Simulation summary

Compound & Symmetry & Functional & Result \\
\hline
PtMn3Nb2 & P63/mmc & DFT-r2SCAN & unit cell volume (12 atoms) 164.6 Å³ \\
Sn3Y5 & P63/mcm & rVV10 & unit cell volume (Z = 2) 462.6 Å³ \\
Bi3CdN & Pm-3m & DFT-PBEsol & unit cell volume (Z = 1) 119.5 Å³ \\
AgBS2 & C2/m & DFT (LDA) & unit cell volume (16 atoms) 270.5 Å³ \\
TiSiO4 & F-43m & PBE+U & unit cell volume 504.3 Å³; number of formula units Z 4 \\
Ga3InCu2Te8 & F222 & DFT-r2SCAN & unit cell volume (56 atoms) 1704 Å³ \\
MoP4 & C2/c & DFT-PBEsol & unit cell volume 318.0 Å³; number of atoms in the cell 20 \\
AlGaIn3Sb5 & Cm & DFT-PBEsol & unit cell volume 643.8 Å³; number of formula units Z 2 \\
Zn3PdNi2Sc6 & Cmmm & DFT-HSE06 & unit cell volume 424.5 Å³; number of atoms in the cell 24 \\
HfTiO4 & Pnc2 & DFT-PBE & unit cell volume 138.7 Å³; number of atoms in the cell 12 \\
ZrCuGe & P4/nmm & DFT-PBEsol & unit cell volume (6 atoms) 95.46 Å³; volume per atom 15.91 Å³ \\
Mg5LaBaSi3 & Imm2 & DFT-r2SCAN & unit cell volume (40 atoms) 961.5 Å³; volume per atom 24.04 Å³ \\